{"formula": "Y2ZrO5", "sg": "P21/c, #14", "xc": "r²SCAN", "magnetic moment [μ_B/atom]": 0.0}
{"formula": "Zr2MnGa8", "sg": "P4/mmm", "xc": "r²SCAN", "magnetic moment [μ_B/atom]": 0.0}
{"formula": "CdAlSbSe", "sg": "Pca21, #29", "xc": "r2SCAN+rVV10", "magnetic moment [μ_B/atom]": 0.0}
{"formula": "Hf2Fe2BeSiH2", "sg": "C2/m, #12", "xc": "GGA-PBEsol", "remark": "the magnetic order is undecided", "magnetic moment [μ_B/atom]": 0.2}
{"formula": "YMnC2 (11-20)", "sg": "P63/mmc, #194", "case": "film 5.0 angstroms in thickness", "xc": "GGA-PBEsol", "remark": "doubtful: the cells may differ in a second way, such as a distortion that only some of them made, so their differences needn't come from the stated change", "magnetic moment [μ_B/atom]": 0.5}
{"formula": "InSiSe3", "sg": "P-31m, #162", "xc": "r2SCAN+rVV10", "magnetic moment [μ_B/atom]": 0.0}
{"formula": "KNa3SiO4", "sg": "P-1, #2", "xc": "r²SCAN", "magnetic moment [μ_B/atom]": 0.0}
{"formula": "C8H24N6NiO4", "sg": "P-1, #2", "xc": "r2SCAN+rVV10", "magnetic moment [μ_B/atom]": 0.0}
{"formula": "VRh4Ge2", "sg": "R-3m, #166", "xc": "r²SCAN", "magnetic moment [μ_B/atom]": 0.0}
{"formula": "Li4CeY3S8", "sg": "R-3m, #166", "xc": "r²SCAN", "magnetic moment [μ_B/atom]": 0.1}
{"formula": "ScHfPd6", "sg": "P63/mmc, #194", "xc": "r²SCAN", "magnetic moment [μ_B/atom]": 0.0}
{"formula": "SrEuTiO4", "sg": "I4mm, #107", "xc": "r²SCAN", "magnetic moment [μ_B/atom]": 0.0}
{"formula": "Ti3Nb5S12", "sg": "P321, #150", "xc": "r²SCAN", "remark": "the magnetic order is undecided", "magnetic moment [μ_B/atom]": 0.1}
{"formula": "hcp Ni", "sg": "P63/mmc", "xc": "HSE12", "magnetic moment [μ_B/atom]": 1.0, "experimental value": "Ni (Fm-3m): saturation moment per atom = 0.606 μB (at absolute zero)"}
{"formula": "CaAg3F6", "sg": "Cmmm, #65", "xc": "r²SCAN", "magnetic moment [μ_B/atom]": 0.0}
{"formula": "TiV2Mo", "sg": "Immm, #71", "xc": "r2SCAN+rVV10", "magnetic moment [μ_B/atom]": 0.0}